Eu₂H₅ (I4₁/amd) by HSE06 → calculated band gap in one spin channel 2.06 eV
BaLaSb (I4/mmm) by vdW-DF3-opt2 → calculated electronic band gap 0.0 eV
NbCo₂Pt (Fm3̄m) by HSE03 (remark: without LO-TO splitting) → highest phonon wavenumber at q = 0 (without LO–TO splitting) 233 1/cm
Mo₂RhPt (Pmm2) by r2SCAN → superconducting energy gap 0.028 meV, London penetration length 39 nm, ξ 3400 nm, electronic heat capacity coefficient renormalised by electron-phonon coupling 6.8 mJ/(K² mol of formula units), Fermi-level density of states g(E_F) summed over spin 0.53 per eV per atom, plasma energy ħω_p 6.0 eV
K₂ZrO₃ (Pnma), holes by r2SCAN+SOC → Seebeck coefficient (1e+18 cm⁻³ doping, 900 K) 810 μV K⁻¹, Seebeck coefficient (1e+19 cm⁻³ doping, 900 K) 612 μV K⁻¹, Seebeck coefficient (1e+20 cm⁻³ doping, 900 K) 414 μV K⁻¹, Seebeck coefficient (1e+21 cm⁻³ doping, 900 K) 220 μV K⁻¹
Y2Ni4Ga3 (Cmce), (011) surface, no spin by r2SCAN → γ_surf 1.5 J/m^2
Sc6C2PS3 (C2/m) by r2SCAN (remark: metallic, and in good metals electrons carry most of the heat) → Pugh's ratio B/G 1.36, v_l 8.13 km s⁻¹, shear-wave speed c_s 4.95 km s⁻¹, average elastic wave velocity v_m 5.47 km s⁻¹, Debye temperature 642 K, lower limit of lattice thermal conductivity 1.6 W m-1 K-1
KVO₃ (Pbcm) by BLYP (remark: of the electrons alone, at long wavelengths) → refractive index n 1.76, n_max − n_min 0.167; vs lab value: refractive index 1.842 (at 589 nm, middle principal value), size of the birefringence 0.142
Ag₄Au₂Bi₃ (C2/m) by r2SCAN → Bi 6p orbital occupancy per atom 3.4, occupied Bi 6p band centre relative to E_F -3.16 eV
CdZnTe₂ (P4̄m2), Li(Zn), in the growth that favours it most by r2SCAN+rVV10 with HSE06 band edges → E_form at the VBM (q = 0) 0.80 eV, E_form at the VBM (q = -1) 0.86 eV
ZrAuIn (F4̄3m) by r2SCAN → highest phonon frequency ω_max 201 1/cm, highest zone-center longitudinal optical phonon frequency 185 1/cm, mean vibrational frequency 136 1/cm, Debye temperature from the mean lattice vibrational frequency 262 K, maximum phonon gap 14 1/cm, zero-point energy 25.4 meV/atom
La₃Ni₂Rh₆Pt (R3̄m) by r2SCAN → interband imaginary permittivity ε″ at 0.5 eV 79, interband imaginary permittivity ε″ at 0.75 eV 66, interband imaginary permittivity ε″ at 1 eV 52, interband imaginary permittivity ε″ at 1.25 eV 52, interband imaginary permittivity ε″ at 1.5 eV 44, interband imaginary permittivity ε″ at 2 eV 26
Na₄Tl₃InO₈ (R3̄m) by r2SCAN → effective mass of electrons 0.28 m_e
Ba4B2ON4 (Cmce), N on B's site by HSE06 (remark: further charges may be stable) → ε(+2/0) − E_v 1.74 eV, E_c − ε(+2/0) 2.27 eV, ε(0/-1) − E_v 3.34 eV, E_c − ε(0/-1) 0.67 eV, ε(-1/-2) − E_v 3.43 eV, E_c − ε(-1/-2) 0.57 eV
olivine-type Mg₂GeSe₄ by phonons at Γ and the response to a field (r2SCAN) → static dielectric constant used in AMSET 10.5, effective polar phonon energy 34 meV
BaHBr₂ (P2/m), Sr(Ba) (10-fold site), 1 in 8 by PBEsol → a 5.334 Å, cell length b 5.382 Å, lattice parameter c 7.604 Å, average distance from the dopant site to its 10 nearest neighbors 3.284 Å, per-atom volume change ΔV/V_0 -1.368 %